Calculated properties

- Co2K4Cs2O5 (P4_2/mnm): r2SCAN+rVV10 G-modulus 8 GPa, Young modulus 23 GPa
- Nb2Mg3O8 (C2/m): SCAN (remark: doubtful) directionally averaged hole effective mass (harmonic mean) 2.910 m₀
- ScZrN2 (P4/mmm), spin-orbit: if heavy: r2SCAN meta-GGA phonon-limited resistivity at 300 K along the most conductive direction (r2SCAN, with any spin-orbit correction) 10.12 μΩ·cm, resistivity along the most resistive direction divided by that along the least resistive (r²SCAN, any spin-orbit correction included) 1.09, Ziman resistivity ρe-ph at T = 77 K (r²SCAN plus SOC correction, if any) 0.56 μΩ·cm, relative increase in electron-phonon resistivity with temperature at 300 K in r²SCAN (spin-orbit correction included, if any) 0.482 % per K, Drude momentum relaxation time of electrons at 300 K in r2SCAN, with any spin-orbit coupling correction included 10.3 fs, plasma frequency ωp (r²SCAN, with any spin-orbit correction) 6.65 eV
- PdRbCs2O2 (Pnnm): r2SCAN+rVV10 energy offset ΔE to the next same-spin valence band 0.00 eV
- PmKCs2Cl6 (P2_1/c): HSE06 hybrid DFT (remark: 4f levels left out) theoretical bandgap energy 6.61 eV
- ZnSr2O3 (Pnma), (100) biaxial strain, ε∥ = +2%, ε⊥ = 0: HSE06 hybrid DFT theoretical bandgap energy 4.06 eV
- VTaZr2Ge2 (Immm): DFT (PBEsol) mean atomic volume 17.2 A^3/atom
- boron-carbon-nitrogen glass (5 at.% B, 90 at.% C and 5 at.% N, 3.092 g/cm3): r2SCAN+rVV10 (remark: a learned potential made the glass) harmonic lattice specific heat CV at 500 K 1.22 J/(g K), harmonic lattice specific heat CV at 600 K 1.41 J/(g K)
- ScCu2YO4 (P-3m1): r2SCAN shifted to the HSE06 gap refractive index perpendicular to the c axis at 589 nm 2.28, index of refraction for c-polarized light (589 nm) 2.09
- Ra2GdOsO6 (Fm-3m): r2SCAN meta-GGA average Bader volume of Ra 25.3 Å^3, average Bader volume of Gd 13.9 Å^3, average Bader volume of Os 10.7 Å^3, average Bader volume of O 13.2 Å^3
- ZnCoAs2O7 (P21/c): r2SCAN+U shifted to the HSE06 gap refractive index at 589 nm at 44° to the c axis 1.83, refractive index at 589 nm in a direction 20° from the a axis 1.87, refractive index n along [010] at λ = 589 nm 1.88
- CoSi(100) [P2_13]/GeTe(100) [Fm-3m] stack: r2SCAN+rVV10 shortest distance across the interface 2.48 angstrom, dipole-induced potential shift at the interface 0.25 eV
- Zr4GeP (P4/mcc): r2SCAN meta-GGA plasma frequency 3.32 eV, root mean square (RMS) electron velocity on the Fermi surface 4.94 ×10⁵ m/s, electrical resistivity times electron MFP 24.2 ×10⁻¹⁶ Ω m², lowest Drude plasma frequency 1.83 eV, largest principal plasma frequency 5.13 eV, electrical resistivity times electron mean free path (ρ·λ) for transport along the best axis 11.1 ×10⁻¹⁶ Ω m²
- Sn3Mg3S2Se4 (P-3m1): r2SCAN+rVV10 N(E) within ~0.4 eV of EF 0.100 states/eV per atom
- SnRb2Te5 (I4/mcm): r2SCAN+rVV10 shifted to the HSE06 gap theoretical absorption onset relative to the band gap 0.20 eV, E_onset (direct absorption, α = 10/μm) 1.46 eV, direct optical absorption coefficient α at λ = 589 nm 40 per μm, ideal PCE at 0.5 μm absorber thickness (direct transitions only) 26.8 %
- Rb3Tl4Cl8 (C2/m): r2SCAN+rVV10 average net Bader charge per Rb atom 0.86 e, average net Bader charge per Tl atom 0.81 e, average net Bader charge per Cl atom -0.72 e
- Pd2Sc5 (C2/c): r2SCAN meta-GGA G-modulus 16 GPa, Young modulus 44 GPa
- V2MnBaK2O8 (P-3m1): HSE06 hybrid DFT theoretical smallest direct gap 4.47 eV, density 3.97 g/cc, signed distance to the hull of all other phases (positive above) -7 meV atom⁻¹
- Zr3SrN4 (R-3m): r2SCAN meta-GGA Fermi-level density of states 0.21 per eV per atom
- C12H18BrNO3 (P21): r2SCAN meta-GGA r2SCAN gap without SOC 3.54 eV
- Zr6ON (R32), (0001) surface, ending in O over 3 Zr and N: r2SCAN meta-GGA workfunction 3.84 eV
- Sb2SeS2 (R-3m): r2SCAN+SOC (remark: The undoped crystal's own electrons and holes change the coefficient by 10 μV/K or more up to 10¹⁸ per cm³ at 600 K and up to 10¹⁹ at 900 K, and the second set's often at heavier doping and lower temperature too. Those values, of which some even have their sign reversed, hang on the gap, and on giving electrons and holes the same relaxation time. r2SCAN usually makes a gap too narrow. HSE06 gives these bands a gap of 0.76 eV) S_undoped(300 K) with DOS scattering -897 uV/K, S_undoped(600 K) with DOS scattering -464 uV/K, S_undoped(900 K) with DOS scattering -312 uV/K
- C54 TiSi2 (Fddd), -2.4% uniaxial strain along [100]: HSE06 hybrid DFT lowest zone-center optical phonon frequency (negative if imaginary) 198.0 cm-1
- NiCaSi (P4/nmm): r2SCAN meta-GGA distance between the nearest nickel and silicon atoms 2.33 angstrom, distance between the nearest calcium and nickel atoms 2.96 angstrom